Simulation summary

Compound & Symmetry & Method & Energy of the dominant peak in the electron energy-loss spectrum from time-dependent DFT [eV] \\
\hline
C2H & P-3m1 & time-dependent r2SCAN & 28.6 \\
cubic RbMgCl₃ & - & time-dependent LDA & 22.3 \\
AcAlS3 & P63/mmc & time-dependent r2SCAN & 24.7 \\
RhBe & Pm-3m & time-dependent r2SCAN & 26.0 \\
RhB & P63/mmc & time-dependent r2SCAN & 28.7 \\
GeSi₄C₅ & I4̄, no. 82 & time-dependent LDA & 22.1 \\
SiP₂ & Pnnm, no. 58 & time-dependent LDA & 19.8 \\
Cs₂LiAlCl₆ & Fm3̄m, no. 225 & time-dependent LDA & 21.9 \\